NaLi2As in Fm-3m by DFT (LDA) => volume of the unit cell (Z = 4) 248.5 Å³
Ga5PAs3Sb in R3m by AM05 => volume of the unit cell (hexagonal axes) 715.9 Å³, number of atoms in the cell 30
NbRh2 in Cmmm by DFT-r2SCAN => volume of the unit cell 179.2 Å³, number of formula units Z 4
Ca6Mg20In3 in R-3m by DFT-r2SCAN => volume of the unit cell (hexagonal axes) 2261 Å³, number of atoms in the cell 87
Sr3Fe2TeO9 in P-3m1 by r2SCAN+U => volume of the unit cell (15 atoms) 185.5 Å³, volume per atom 12.37 Å³
ZrNbF6 in Fm-3m by SevenNet-l3i5 (machine-learned potential) => volume of the unit cell 610.0 Å³, number of formula units Z 4
NbRuIrCo in Pmmm by DFT-HSE06 => volume of the unit cell 54.18 Å³, number of formula units Z 1
Ba5Ta4O15 in P-3m1 by HSEsol => volume of the unit cell 334.8 Å³, number of formula units Z 1
TaWS4 in P-6m2 by PBE+D3(BJ) => volume of the unit cell 108.5 Å³, number of formula units Z 1, volume per atom 18.09 Å³
Rb2BaO2 in P212121 by HSE06+D3 => volume of the unit cell 463.6 Å³, number of atoms in the cell 20, volume per atom 23.18 Å³
InGa3P2Bi2 in P-4m2 by DFT-r2SCAN => volume of the unit cell (8 atoms) 215.6 Å³, volume per atom 26.96 Å³
CaLaPS in R3m by PET-MAD-S 1.6 (machine-learned potential) => volume of the unit cell (hexagonal axes) 311.4 Å³, number of atoms in the cell 12
Cd3Zn3S2Te4 in P3m1 by PET-OMAD-S (machine-learned potential) => volume of the unit cell 334.6 Å³, number of atoms in the cell 12
HfMo2VN4 in Cm by DFT-PBEsol => volume of the unit cell (Z = 4) 317.8 Å³
AgIn4AlTe8 in P-42m by PET-OMAD-S (machine-learned potential) => volume of the unit cell 468.5 Å³, number of formula units Z 1
NiInSn in I4/mmm by DFT-r2SCAN => volume of the unit cell 232.7 Å³, number of formula units Z 4
B-type scandium sesquioxide by PET-OMat-S (machine-learned potential) => volume of the unit cell 340.8 Å³, number of atoms in the cell 30, volume per atom 11.36 Å³
CoInIrS4 in P2/c by r2SCAN+rVV10 => volume of the unit cell 562.8 Å³, number of formula units Z 4
Ra2Zn4AsP3 in Amm2 by r2SCAN+rVV10 => volume of the unit cell 444.2 Å³, number of formula units Z 2
Ge in P43212 by Tersoff (force field) => volume of the unit cell (12 atoms) 261.4 Å³
SrAg2Te2 in P-3m1 by AM05 => volume of the unit cell (5 atoms) 143.6 Å³
ScBSb2 in P3m1 by DFT-r2SCAN => volume of the unit cell 92.54 Å³, number of atoms in the cell 4
ordered Cs0.5K0.5H2 in P1 by DFT-r2SCAN => volume of the unit cell (12 atoms) 263.2 Å³, volume per atom 21.93 Å³
RhCuAl2 in P4/mmm by DFT-PBE => volume of the unit cell 53.83 Å³, number of atoms in the cell 4, volume per atom 13.46 Å³